DFT results

formula & symmetry & functional & remark & result \\
\hline
In$_2$PS & #187 & r2SCAN & - & unit-cell volume 86.44 Å³; number of formula units Z 1 \\
NiAs-type MgTe & - & PBEsol & - & unit-cell volume 103.0 Å³; number of formula units Z 2 \\
antiperovskite Sr$_3$PbO & #221 & r2SCAN+rVV10 & - & unit-cell volume (5 atoms) 135.8 Å³ \\
TiTaNbMo$_2$Tc$_2$ & #160 & r2SCAN & - & unit-cell volume (hexagonal axes, Z = 3) 333.5 Å³ \\
W$_2$AlSi$_3$ & #99 & PBE & - & unit-cell volume (Z = 1) 84.49 Å³; volume per atom 14.08 Å³ \\
Hg2STe & I-42d & PET-MAD-S 1.6+D3(BJ) (machine-learned potential) & - & unit-cell volume 478.9 Å³; number of formula units Z 4 \\
MgAl$_2$TeSe$_3$ & #1 & r2SCAN+rVV10 & - & unit-cell volume (Z = 1) 188.3 Å³ \\
CaNi$_2$Zn$_2$ & #139 & HSE06 & - & unit-cell volume (Z = 2) 165.9 Å³; volume per atom 16.59 Å³ \\
c-HfO$_2$ & - & PBEsol & - & unit-cell volume (Z = 4) 125.4 Å³ \\
Ta$_3$SbSe$_{16}$I$_2$ & #22 & PET-OMat-S (machine-learned potential) & - & unit-cell volume (Z = 4) 2617 Å³ \\
Sc$_3$Be$_8$P$_8$ & #164 & r2SCAN & - & unit-cell volume (19 atoms) 275.1 Å³; volume per atom 14.48 Å³ \\
CaZr(AsO$_4$)$_2$ & #119 & HSE06 & - & unit-cell volume 296.4 Å³; number of atoms in the cell 24 \\
RuNi$_2$AgAl$_4$ & #123 & r2SCAN & - & unit-cell volume (8 atoms) 105.3 Å³ \\
CuAgIn$_4$Sn$_4$ & #38 & HISS & - & unit-cell volume 479.7 Å³; number of formula units Z 2 \\
Ti$_6$MnGa$_3$ & #11 & r2SCAN & - & unit-cell volume 307.2 Å³; number of formula units Z 2; volume per atom 15.36 Å³ \\
MgIr & P63/mmc & r2SCAN & - & unit-cell volume 199.4 Å³; number of atoms in the cell 12 \\
SnSi3Ge4 & Amm2 & LDA & - & unit-cell volume 363.5 Å³; number of formula units Z 2 \\
In$_3$AlP$_2$As$_2$ & #160 & PET-OMat-S (machine-learned potential) & - & unit-cell volume (hexagonal axes) 634.8 Å³; number of formula units Z 3 \\
trigonal TaHfS3Se & P3m1 & rVV10 & - & unit-cell volume (Z = 1) 132.0 Å³; volume per atom 22.01 Å³ \\
Sr$_2$SH$_2$ & #139 & MS2 & - & unit-cell volume (Z = 2) 189.7 Å³ \\
WCu$_8$ & #139 & EAM (force field) & doubtful: it relaxed to a cell whose proportions differ from the given one's by over 8% & unit-cell volume (18 atoms) 236.1 Å³ \\
Ga2AlNSb2 & Imm2 & PET-OMat-S (machine-learned potential) & - & unit-cell volume 261.7 Å³; number of formula units Z 2; volume per atom 21.81 Å³ \\
titanite-type CaGe$_2$O$_5$ & #15 & SevenNet-l3i5 (machine-learned potential) & - & unit-cell volume (32 atoms) 379.8 Å³ \\
SiS$_2$ & #154 & r2SCAN-L & - & unit-cell volume (9 atoms) 192.1 Å³ \\
Mg$_2$Sc$_2$Au$_4$B & #139 & r2SCAN & - & unit-cell volume 318.4 Å³; number of atoms in the cell 18 \\
TlAl$_3$As$_4$ & #31 & r2SCAN+rVV10 & - & unit-cell volume 388.3 Å³; number of atoms in the cell 16 \\
Ti$_3$NbN & #221 & revTPSS & - & unit-cell volume (5 atoms) 71.73 Å³ \\
HgIn4As4Se & R3m & r2SCAN & - & unit-cell volume (hexagonal axes, 30 atoms) 861.4 Å³ \\
C24H42As2Br2Pd & P-1 & r2SCAN+rVV10 & - & unit-cell volume 667.4 Å³; number of atoms in the cell 71; volume per atom 9.400 Å³ \\
ZnMnP & P4/nmm & SOGGA & - & unit-cell volume 76.03 Å³; number of atoms in the cell 6 \\
K$_2$MoCl$_6$ & #225 & LDA & - & unit-cell volume (Z = 4) 842.7 Å³; volume per atom 23.41 Å³ \\
CaScZn$_4$ & #47 & PET-OMat-S (machine-learned potential) & - & unit-cell volume 115.4 Å³; number of atoms in the cell 6 \\